Simulation summary

AsGeIr₂ in Pmc2₁, #26; r2SCAN meta-GGA; ε″ (interband, 3 eV) 17; ε″ (interband, 5 eV) 12
Bi₄InPd₁₅ in P4/mmm, #123; r2SCAN meta-GGA; ε″ (interband, 3 eV) 12; ε″ (interband, 5 eV) 6.9
BGaIr₂Y in Cmcm, #63; r2SCAN meta-GGA; ε″ (interband, 0.5 eV) 55; ε″ (interband, 0.75 eV) 34; ε″ (interband, 1 eV) 19; ε″ (interband, 1.25 eV) 19; ε″ (interband, 1.5 eV) 24; ε″ (interband, 2 eV) 16
RhRuSiZn in F4̄3m, #216; r2SCAN meta-GGA; ε″ (interband, 3 eV) 13; ε″ (interband, 5 eV) 7.2